First-principles data

Mg3Nb2O8 [C2/m] by DFT (r2SCAN) -> field gradient Vzz (Nb) 6.91 ×10²¹ V/m², field gradient's asymmetry (Nb) 0.99, quadrupole coupling size (Nb) 53.5 MHz, highest NQR line (Nb) 8.17 MHz
monoclinic YSc2HfAs4 [#10] by DFT (r2SCAN) -> field gradient Vzz (Y) 0.59 ×10²¹ V/m², field gradient's asymmetry (Y) 0.01, field gradient Vzz (Hf) -2.64 ×10²¹ V/m², field gradient's asymmetry (Hf) 0.89, quadrupole coupling size (Hf) 215 MHz, highest NQR line (Hf) 42.2 MHz
hexagonal BaTl2 [#194] by DFT (r2SCAN) -> field gradient Vzz (Ba) 2.63 ×10²¹ V/m², field gradient's asymmetry (Ba) 0.00, quadrupole coupling size (Ba) 15.0 MHz, highest NQR line (Ba) 7.50 MHz, field gradient Vzz (Tl) 8.84 ×10²¹ V/m², field gradient's asymmetry (Tl) 0.00
monoclinic CsWOBr4 [#5] by r²SCAN+U+rVV10 -> field gradient Vzz (O) -0.40 ×10²¹ V/m², field gradient's asymmetry (O) 0.13, quadrupole coupling size (O) 0.251 MHz, highest NQR line (O) 0.075 MHz
hexagonal SrAg2Ga [#194] by DFT (r2SCAN) -> field gradient Vzz (Sr) -4.21 ×10²¹ V/m², field gradient's asymmetry (Sr) 0.00, quadrupole coupling size (Sr) 31.1 MHz, highest NQR line (Sr) 5.18 MHz, field gradient Vzz (Ag) 11.1 ×10²¹ V/m², field gradient's asymmetry (Ag) 0.00
hexagonal Hf3Co2In3 [#189] by DFT (r2SCAN) -> field gradient Vzz (Hf) 22.1 ×10²¹ V/m², field gradient's asymmetry (Hf) 0.08, quadrupole coupling size (Hf) 1802 MHz, highest NQR line (Hf) 386 MHz, field gradient Vzz (Co) 3.71 ×10²¹ V/m², field gradient's asymmetry (Co) 0.00
tetragonal ScRu4Ge3 [#139] by DFT (r2SCAN) -> field gradient Vzz (Sc) -0.32 ×10²¹ V/m², field gradient's asymmetry (Sc) 0.00, quadrupole coupling size (Sc) 1.69 MHz, highest NQR line (Sc) 0.362 MHz, field gradient Vzz (Ru) -1.33 ×10²¹ V/m², field gradient's asymmetry (Ru) 0.48
monoclinic Cs5H3Br2 [#12] by r²SCAN+rVV10 -> field gradient Vzz (Br) -0.32 ×10²¹ V/m², field gradient's asymmetry (Br) 0.98, quadrupole coupling size (Br) 2.41 MHz, highest NQR line (Br) 1.39 MHz
hexagonal SrZnSi [#194] by DFT (r2SCAN) -> field gradient Vzz (Sr) -1.45 ×10²¹ V/m², field gradient's asymmetry (Sr) 0.00, quadrupole coupling size (Sr) 10.7 MHz, highest NQR line (Sr) 1.78 MHz, field gradient Vzz (Zn) 11.9 ×10²¹ V/m², field gradient's asymmetry (Zn) 0.00
ScMgCu2 [P4/mmm] by DFT (r2SCAN) -> field gradient Vzz (Sc) -0.31 ×10²¹ V/m², field gradient's asymmetry (Sc) 0.00, quadrupole coupling size (Sc) 1.66 MHz, highest NQR line (Sc) 0.356 MHz, field gradient Vzz (Mg) -0.59 ×10²¹ V/m², field gradient's asymmetry (Mg) 0.00
tetragonal Ba2Cu [#139] by r²SCAN+rVV10 -> field gradient Vzz (Ba) -1.11 ×10²¹ V/m², field gradient's asymmetry (Ba) 0.00, quadrupole coupling size (Ba) 6.32 MHz, highest NQR line (Ba) 3.16 MHz, field gradient Vzz (Cu) 0.99 ×10²¹ V/m², field gradient's asymmetry (Cu) 0.00
K3TiF6 [P-1] by r²SCAN+U -> field gradient Vzz (Ti) 7.80 ×10²¹ V/m², field gradient's asymmetry (Ti) 0.22, quadrupole coupling size (Ti) 46.6 MHz, highest NQR line (Ti) 9.93 MHz
orthorhombic Sr2ZrVO6 [#62] by r²SCAN+U -> field gradient Vzz (Sr) 1.62 ×10²¹ V/m², field gradient's asymmetry (Sr) 0.60, quadrupole coupling size (Sr) 11.9 MHz, highest NQR line (Sr) 1.93 MHz, field gradient Vzz (Zr) 2.33 ×10²¹ V/m², field gradient's asymmetry (Zr) 0.84
Yb4Al6PoO12 [I-43m] by DFT (r2SCAN) -> field gradient Vzz (Al) 0.98 ×10²¹ V/m², field gradient's asymmetry (Al) 0.00, quadrupole coupling size (Al) 3.48 MHz, highest NQR line (Al) 1.04 MHz, field gradient Vzz (Po) 0.00 ×10²¹ V/m², field gradient Vzz (O) 2.43 ×10²¹ V/m²
BaSrPd4Sn2 [P-6m2] by DFT (r2SCAN) -> field gradient Vzz (Ba) -15.5 ×10²¹ V/m², field gradient's asymmetry (Ba) 0.00, quadrupole coupling size (Ba) 88.2 MHz, highest NQR line (Ba) 44.1 MHz, field gradient Vzz (Sr) -6.85 ×10²¹ V/m², field gradient's asymmetry (Sr) 0.00
rhombohedral Y2InC [#166] by DFT (r2SCAN) -> field gradient Vzz (Y) 2.23 ×10²¹ V/m², field gradient's asymmetry (Y) 0.00, field gradient Vzz (In) -31.3 ×10²¹ V/m², field gradient's asymmetry (In) 0.00, quadrupole coupling size (In) 584 MHz, highest NQR line (In) 97.3 MHz
tetragonal Nb4CoGa [#124] by DFT (r2SCAN) -> field gradient Vzz (Nb) 5.55 ×10²¹ V/m², field gradient's asymmetry (Nb) 0.37, quadrupole coupling size (Nb) 42.9 MHz, highest NQR line (Nb) 7.07 MHz, field gradient Vzz (Co) 3.07 ×10²¹ V/m², field gradient's asymmetry (Co) 0.00
monoclinic Ni3PtO2(BO3)2 [#12] by r²SCAN+U -> field gradient Vzz (B) 2.71 ×10²¹ V/m², field gradient's asymmetry (B) 0.64, quadrupole coupling size (B) 2.66 MHz, highest NQR line (B) 1.42 MHz
Nd5Bi3 [P63/mcm] by r²SCAN+rVV10 -> field gradient Vzz (Bi) 15.4 ×10²¹ V/m², field gradient's asymmetry (Bi) 0.61, quadrupole coupling size (Bi) 157 MHz, highest NQR line (Bi) 25.3 MHz
monoclinic CsRbAgCl3 [#11] by r²SCAN+rVV10 -> field gradient Vzz (Cs) -4.29 ×10²¹ V/m², field gradient's asymmetry (Cs) 0.96, quadrupole coupling size (Cs) 0.356 MHz, highest NQR line (Cs) 0.069 MHz, field gradient Vzz (Rb) -1.70 ×10²¹ V/m², field gradient's asymmetry (Rb) 0.22
monoclinic Ca2Rh2Zn [#15] by DFT (r2SCAN) -> field gradient Vzz (Ca) 2.94 ×10²¹ V/m², field gradient's asymmetry (Ca) 0.65, quadrupole coupling size (Ca) 2.90 MHz, highest NQR line (Ca) 0.594 MHz, field gradient Vzz (Rh) -7.41 ×10²¹ V/m², field gradient's asymmetry (Rh) 0.27
monoclinic MgPd3Ag [#15] by DFT (r2SCAN) -> field gradient Vzz (Mg) -0.47 ×10²¹ V/m², field gradient's asymmetry (Mg) 0.25, quadrupole coupling size (Mg) 2.25 MHz, highest NQR line (Mg) 0.668 MHz, field gradient Vzz (Ag) -4.23 ×10²¹ V/m², field gradient's asymmetry (Ag) 0.46
rhombohedral Y2NiRu3 [#166] by DFT (r2SCAN) -> field gradient Vzz (Ru) 3.72 ×10²¹ V/m², field gradient's asymmetry (Ru) 0.08, quadrupole coupling size (Ru) 41.4 MHz, highest NQR line (Ru) 12.4 MHz
tetragonal SrRhIrSn2 [#129] by DFT (r2SCAN) -> field gradient Vzz (Sr) 2.39 ×10²¹ V/m², field gradient's asymmetry (Sr) 0.00, quadrupole coupling size (Sr) 17.6 MHz, highest NQR line (Sr) 2.94 MHz, field gradient's asymmetry (Rh) 0.00